Calculated properties

| Compound | Symmetry | Theory | Remark | Result |
|---|---|---|---|---|
| CaIr2O6 | #162 | r²SCAN | - | 50 K vibrational entropy 13.5 J/(mol K); 100 K vibrational entropy 44.1 J/(mol K); 200 K vibrational entropy 110.7 J/(mol K); 298 K vibrational entropy 170.1 J/(mol K); 600 K vibrational entropy 303.3 J/(mol K); 1000 K vibrational entropy 413.1 J/(mol K) |
| Co8FeRu5Ni2 | #121 | PBEsol+DMFT | - | Sommerfeld coefficient γ 121.98 mJ/(mol K²) |
| Sc6As3PS2 | #12 | r²SCAN | - | convex hull distance ΔE_hull 8 meV atom⁻¹; cohesive energy (E_coh) 5.32 eV/atom; total DOS at the Fermi energy 0.29 per eV per atom; band value of the electronic specific heat coefficient 8.0 mJ/(mol K²); density 4.23 g/cm^3 |
| HfZr2Al | #123 | r²SCAN | - | convex hull distance ΔE_hull 23 meV atom⁻¹; cohesive energy (E_coh) 5.62 eV/atom; total DOS at the Fermi energy 0.72 per eV per atom; band value of the electronic specific heat coefficient 6.80 mJ/(mol K²); density 7.78 g/cm^3; formation energy with SOC -0.283 eV/atom |
| YRh2Zn4 | #136 | r²SCAN | - | convex hull distance ΔE_hull 38 meV atom⁻¹; cohesive energy (E_coh) 3.49 eV/atom; total DOS at the Fermi energy 0.43 per eV per atom; band value of the electronic specific heat coefficient 7.07 mJ/(mol K²); density 8.14 g/cm^3 |
| SrCaCu2Zn2 | #164 | r²SCAN | - | convex hull distance ΔE_hull 35 meV atom⁻¹; cohesive energy (E_coh) 2.60 eV/atom; total DOS at the Fermi energy 0.51 per eV per atom; band value of the electronic specific heat coefficient 7.20 mJ/(mol K²); density 4.85 g/cm^3 |
| SrLaAgS3 | #62 | r2SCAN+rVV10 | - | C_V at 50 K 50.4 J/(mol K); C_V at 100 K 97.8 J/(mol K); C_V at 200 K 132.0 J/(mol K); C_V at 298 K 141.0 J/(mol K); C_V at 600 K 147.6 J/(mol K); C_V at 1000 K 148.8 J/(mol K) |
| Mn2VSn | Fm-3m | r²SCAN | - | convex hull distance ΔE_hull 0.0 meV atom⁻¹; cohesive energy (E_coh) 3.78 eV/atom; total DOS at the Fermi energy 0.19 per eV per atom; band value of the electronic specific heat coefficient 1.76 mJ/(mol K²); density 7.25 g/cm^3; formation energy with SOC -0.178 eV/atom |
| glassy As49Te30Se21 | - | r2SCAN+rVV10 | a learned potential made the glass | S_vib at room temperature 5.29 k_B per atom; ZPE 23.7 meV atom⁻¹ |
| LaAl7 | Fm-3m | r²SCAN | - | convex hull distance ΔE_hull 275 meV atom⁻¹; cohesive energy (E_coh) 3.60 eV/atom; total DOS at the Fermi energy 0.63 per eV per atom; band value of the electronic specific heat coefficient 11.76 mJ/(mol K²); density 3.54 g/cm^3 |
| W4Fe3 | #191 | r²SCAN | - | convex hull distance ΔE_hull 162 meV atom⁻¹; cohesive energy (E_coh) 6.39 eV/atom; total DOS at the Fermi energy 0.93 per eV per atom; band value of the electronic specific heat coefficient 15.26 mJ/(mol K²); density 15.51 g/cm^3; formation energy with SOC 0.164 eV/atom |
| ordered Sc0.5Al0.5N | #164 | r²SCAN | - | frequency of the lowest Γ-point optical mode (negative values denote imaginary frequencies) 128.2 cm⁻¹; mean coefficient of linear thermal expansion at room temperature 8.069 10⁻⁶/K; Grüneisen parameter at room temperature 1.906; Cp (300 K) 36.16 J/(mol K); third-law entropy at 298.15 K 28.30 J/(mol K) |
| Sc2PtPdGa2 | #187 | PBEsol+DMFT | - | Sommerfeld coefficient γ 5.958 mJ/(mol K²) |
| Zn3MnSe4 | P-43m | r²SCAN | - | 50 K vibrational entropy 40.0 J/(mol K); 100 K vibrational entropy 112.0 J/(mol K); 200 K vibrational entropy 224.0 J/(mol K); 298 K vibrational entropy 297.6 J/(mol K); 600 K vibrational entropy 433.6 J/(mol K); 1000 K vibrational entropy 535.2 J/(mol K) |
| CaRh4O8 | #166 | r²SCAN | - | convex hull distance ΔE_hull 85 meV atom⁻¹; cohesive energy (E_coh) 4.84 eV/atom; total DOS at the Fermi energy 0.33 per eV per atom; band value of the electronic specific heat coefficient 10.3 mJ/(mol K²); density 5.63 g/cm^3 |
| Ba2PtAu | #38 | r²SCAN | - | convex hull distance ΔE_hull 14 meV atom⁻¹; cohesive energy (E_coh) 4.12 eV/atom; total DOS at the Fermi energy 0.54 per eV per atom; band value of the electronic specific heat coefficient 5.12 mJ/(mol K²); density 8.78 g/cm^3; formation energy with SOC -0.788 eV/atom |